compound	symmetry	system	theory	result
Ba3P4	#43	-	r2SCAN+rVV10 and r2SCAN	largest longitudinal e 0.17 C/m²; largest longitudinal d 1.8 pC/N; largest shear d 2.5 pC/N; size of hydrostatic d 3.0 pC/N; largest longitudinal g 15.3 mV m/N; largest thickness coupling k2 0.3 %
Rh3Bi2As2	P21/c	-	DFT (r2SCAN)	electrons per atom (filled shells, Rh 4d) 8.3; band centre from the Fermi level (filled shells, Rh 4d) -2.99 eV; electrons per atom (filled shells, Bi 6s) 1.8; band centre from the Fermi level (filled shells, Bi 6s) -11.28 eV; electrons per atom (filled shells, Bi 6p) 3.0; band centre from the Fermi level (filled shells, Bi 6p) -3.44 eV
HgPuH2Cl8	P-1	-	r2SCAN+rVV10	mean Bader charge (Hg) 0.96 e; mean Bader charge (Pu) 2.26 e; mean Bader charge (H) 0.38 e; mean Bader charge (Cl) -0.50 e
Na2PdC2	#164	-	DFT (r2SCAN)	shear modulus 21.4 GPa; Young's modulus 56.0 GPa; Poisson ratio 0.31; density 3.27 g/cm³; hydrostatic bulk modulus 35.1 GPa; universal anisotropy index 14
double perovskite Ba2YSbO6	-	Si-for-Sb substitution	hybrid DFT (HSE06)	transition level above valence band (0/-1) 1.15 eV; transition level below conduction band (0/-1) 4.58 eV
Zr6PdSn2	P-62m	-	DFT (r2SCAN)	shear modulus 54.7 GPa; Young's modulus 142 GPa; Poisson ratio 0.30; density 7.44 g/cm³; hydrostatic bulk modulus 116 GPa; universal anisotropy index 0.52
SnReO4Cl	Pmn21	-	r2SCAN+rVV10 shifted to the HSE06 gap	refractive index at 589 nm (along a) 2.34; refractive index at 589 nm (along b) 2.33; refractive index at 589 nm (along c) 2.22
MgRh4Sn6	I-42m	-	DFT (r2SCAN)	plasma frequency 3.00 eV; rms Fermi velocity 5.40 ×10⁵ m/s; resistivity times mean free path 33.1 ×10⁻¹⁶ Ω m²; lowest plasma frequency 2.19 eV; highest plasma frequency 3.33 eV; resistivity times mean free path along best axis 27.7 ×10⁻¹⁶ Ω m²
Y2Mn3Al9	#63	-	DFT (r2SCAN)	field gradient Vzz (Y) -1.39 ×10²¹ V/m²; field gradient's asymmetry (Y) 0.20
MgAg2SnSSe3	#8	-	MS2	electron effective mass 0.12 electron masses
RbMgInO3	#63	-	DFT (r2SCAN)	mean Bader charge (Rb) 0.80 e; mean Bader charge (Mg) 1.75 e; mean Bader charge (In) 1.84 e; mean Bader charge (O) -1.46 e
CuMn5Cl12	C2/m	-	hybrid DFT (HSE06)	sizes of the largest moments within atomic spheres (Mn) 4.50 μB; sizes of the largest moments within atomic spheres (Cu) 0.68 μB
ZrTiSbP	P-6m2	-	DFT (r2SCAN)	interband ε2 (3 eV) 19; interband ε2 (5 eV) 8.9
EuMgAg5	#119	-	DFT (r2SCAN)	magnetic moment 1.03 μB per atom
La2Ir4RhGe3	P-4m2	-	SCAN+rVV10	density of states within about 0.4 eV of the Fermi level 0.531 states/eV per atom
Sr2AuGa4Ge3	#115	Hg-for-Au substitution, 1 out of 4	optPBE-vdW	density of states within about 0.4 eV of the Fermi level 0.308 states/eV per atom